DFT results

Pd9InGa2 (space group P4/mmm) | r²SCAN | bulk elastic modulus: 171 GPa
HfPt6Al (space group P4/mmm) | r²SCAN | bulk elastic modulus: 247 GPa
RuSi15C16 (space group I-43m) | r²SCAN | bulk elastic modulus: 226 GPa
Rb3Mg2Cl7 (space group I4/mmm) | r²SCAN+rVV10 | bulk elastic modulus: 30 GPa
Ba4Bi3O10 (space group I4/mmm) | r²SCAN | bulk elastic modulus: 109 GPa
Ta2Fe3Co (space group R-3m) | r²SCAN | bulk elastic modulus: 204 GPa
gamma-NaAsSe2 | r²SCAN+rVV10 | bulk elastic modulus: 21 GPa
La2Ni2Zn (space group Cmmm) | r²SCAN | bulk elastic modulus: 62 GPa
SnSi4 (space group I4_1/amd) | GGA-PBEsol | bulk elastic modulus: 79 GPa
RbCs5As2 (space group P3m1) | r²SCAN | bulk elastic modulus: 11 GPa
EuCuAs (space group P6_3/mmc) | r²SCAN | bulk elastic modulus: 70 GPa
SrCrP2O7 (space group P2_1/c) | r²SCAN+U | bulk elastic modulus: 68 GPa
Hf4FeNi (space group I422) | r²SCAN | bulk elastic modulus: 126 GPa
MgZn2S2Te (space group P3m1) | GGA-PBEsol | bulk elastic modulus: 59 GPa
Sr3Pt2Zn3 (space group Cmcm) | r²SCAN | bulk elastic modulus: 48 GPa
K4Ta3BiO12 (space group Im-3m) | MACE-MPA-0 (machine-learned potential) | bulk elastic modulus: 149 GPa